Calculated properties

compound  space group  method  P-wave velocity [km s⁻¹]  transverse elastic wave velocity [km s⁻¹]  TD [K]  expt.
CsCl-type TmCd  -  r2SCAN+D4  3.43  1.87  209  -
NaI  Fm-3m  optB88-vdW  2.89  1.65  167  longitudinal speed of sound 2.72 km/s (298 K), transverse speed of sound 1.518 km/s (NaCl structure, polycrystal, derived from elastic constants and density, VRH average), Debye temperature 167.5 K (NaCl structure, 0 K, from elastic constants, low-temperature limit)
tetragonal TlInTe2  I4/mcm  DFT (PBEsol)  2.50  1.43  149  Debye temperature 148 K (TlSe type)